Formula	Symmetry	System	Method	Result	experiment
Sc4NiPt2Ag	R-3m	-	DFT (r2SCAN)	calculated SOC-corrected band gap 0.00 eV	-
Ba₂NiAuN	No. 123	-	hybrid DFT (HSE06)	calculated SOC-corrected band gap 0.00 eV	-
Zn₁₆TcP₇N₂₄	No. 6	-	r2SCANh	calculated SOC-corrected band gap 1.48 eV; D_calc 5.53 g/cc; energy above the convex hull of competing phases 15 meV atom⁻¹	-
Bi₃PtO₇	No. 20	-	hybrid DFT (HSE06)	calculated SOC-corrected band gap 0.00 eV	-
Ti2TaBi	P4/mmm	-	DFT (r2SCAN)	calculated SOC-corrected band gap 0.00 eV	-
CrPd9Te2	P4/mmm	-	DFT (r2SCAN)	calculated SOC-corrected band gap 0.00 eV	-
CePt₃Si	No. 99	-	DFT (r2SCAN)	calculated SOC-corrected band gap 0.00 eV	band gap = 0 eV (tetragonal P4mm, a metal, no gap)
SnIr3Te5	P2/m	-	DFT (r2SCAN)	calculated SOC-corrected band gap 0.00 eV	-
Sc₄Te₄Se	No. 12	-	r2SCAN+rVV10	calculated SOC-corrected band gap 0.00 eV	-
CaPtZn2Ga	Imm2	-	DFT (r2SCAN)	calculated SOC-corrected band gap 0.00 eV	-
GaSb₀.₃₇₈As₀.₆₂₂	No. 216	random solid solution	hybrid DFT (HSE06)	calculated SOC-corrected band gap 0.81 eV; calculated bandgap bowing coefficient b 1.16 eV	-
YbNi₄Au	No. 216	-	DFT (r2SCAN)	calculated SOC-corrected band gap 0.00 eV	-
Nb₅CuSn₃	No. 193	-	DFT (r2SCAN)	calculated SOC-corrected band gap 0.00 eV	-
YSc5Au6	Immm	-	DFT (r2SCAN)	calculated SOC-corrected band gap 0.00 eV	-
Pt₂AsTe	No. 160	-	r2SCAN+rVV10	calculated SOC-corrected band gap 0.00 eV	-
Ta3AsTe3	P63/m	-	hybrid DFT (HSE06)	calculated SOC-corrected band gap 0.00 eV	-
Ca2PtGeSi2	Fmmm	-	DFT (r2SCAN)	calculated SOC-corrected band gap 0.00 eV	-
Na4MnNp3Se8	R-3m	-	r2SCAN+rVV10	calculated SOC-corrected band gap 0.00 eV	-
La₂PtSn₃	No. 25	-	DFT (r2SCAN)	calculated SOC-corrected band gap 0.00 eV	-
ScGaTe₂	No. 166	-	r2SCAN+rVV10	calculated SOC-corrected band gap 0.00 eV	-
Sn₂PTe	No. 166	-	r2SCAN+rVV10	calculated SOC-corrected band gap 0.00 eV	-
Eu2Os2Si2B	C2/m	-	DFT (r2SCAN)	calculated SOC-corrected band gap 0.00 eV	-
Fe₅Ir₆Ga	No. 65	-	DFT (r2SCAN)	calculated SOC-corrected band gap 0.00 eV	-
Y₄SnTe₃	No. 65	-	hybrid DFT (HSE06)	calculated SOC-corrected band gap 0.00 eV	-
Bi₂S₂.₆₈₈Se₀.₃₁₂	No. 62	random solid solution	hybrid DFT (HSE06)	calculated SOC-corrected band gap 1.44 eV; calculated minimum direct band gap 1.97 eV; calculated bandgap bowing coefficient b 0.49 eV	-
PuCm₆O₁₂	No. 148	-	DFT (r2SCAN)	calculated SOC-corrected band gap 0.00 eV	-
MgHfRhCu	No. 216	-	DFT (r2SCAN)	calculated SOC-corrected band gap 0.00 eV	-
CuAl₀.₅In₀.₅S₂	No. 122	random solid solution	hybrid DFT (HSE06)	calculated SOC-corrected band gap 1.92 eV; calculated bandgap bowing coefficient b 0.96 eV	-
PbBi6O12	R-3	-	DFT (r2SCAN)	calculated SOC-corrected band gap 0.00 eV	-
Gd₂Pd₃PtSn₂	No. 156	-	DFT (r2SCAN)	calculated SOC-corrected band gap 0.00 eV	-
Sc₃NiSn₂	No. 62	-	DFT (r2SCAN)	calculated SOC-corrected band gap 0.00 eV	-
Ag5SbSe5	C2/m	-	DFT (r2SCAN)	calculated SOC-corrected band gap 0.00 eV	-